Task: estimate the r2SCAN+SOC result for Ir1 Sb2 [P2₁/c] (remark: The undoped crystal's own electrons and holes change the coefficient by 10 μV/K or more up to 10¹⁸ per cm³ at 600 K and up to 10¹⁹ at 900 K, and the second set's often at heavier doping and lower temperature too. Those values hang on the gap, and on giving electrons and holes the same relaxation time. HSE06 gives these bands a gap of 0.81 eV).
Answer: thermopower S (undoped, best-conducting direction, 300 K) 800 uV/K, thermopower S (undoped, best-conducting direction, 600 K) 378 uV/K, thermopower S (undoped, best-conducting direction, 900 K) 236 uV/K, thermoelectric power of the undoped crystal along its second-best conducting axis at 300 K -442 uV/K, thermoelectric power of the undoped crystal along its second-best conducting axis at 600 K -238 uV/K and thermoelectric power of the undoped crystal along its second-best conducting axis at 900 K -164 uV/K

Task: estimate the r2SCAN+rVV10 with HSE06 band edges result for a cubic Cu (100)/triclinic HfZrO₄ (001) [baddeleyite (001)] stack (remark: this method failed a lab check: a barrier's change between two metals on one substrate).
Answer: E_c − E_F at the interface 1.35 eV and E_F − E_v at the interface 4.02 eV

Task: estimate the r2SCAN with HSE06 band edges result for phosphorus-site oxygen (O_P) in As1 P1 Sn1 Zn1 [I2₁2₁2₁].
Answer: no-phonon line energy for electron trapping by the defect in charge state 0 0.66 eV, reorganization energy for electron capture by the q = 0 defect 0.69 eV, mean phonon energy ħω for electron capture at q = 0 14 meV, lower-bound estimate of the Huang–Rhys parameter S for electron trapping in charge state 0 48.1 and classical CC-diagram barrier to nonradiative electron trapping by a defect of charge 0 0.00 eV

Q: What does DFT-r2SCAN give for amorphous Al₂O₃ with a HfPt overlayer (remark: a learned potential made the glass; this method failed a lab check: effective work function on HfO₂)?
A: The effective gate work function φ_m,eff is 3.95 eV.

Q: What does DFT-r2SCAN give for a statistically disordered mixed crystal of Mg₀.₇₅₄Ca₀.₂₄₆S [Fm-3m]?
A: The V/N is 19.0 Å^3/atom.

Q: What does DFT-r2SCAN give for B4 Cr1 Hf1 [P6/mmm]?
A: The magnetization M is 0.35 μ_B/atom.

Task: estimate the DFT-PBEsol result for Cu1 Ge1 In1 S4 [I-4] (+1% biaxial strain in the (100) plane) (remark: doubtful).
Answer: static dielectric constant 10.7

Q: What does DFT-r2SCAN give for Co4 Ni2 Rh3 [C2/m]?
A: The E_form is 0.03 eV atom⁻¹.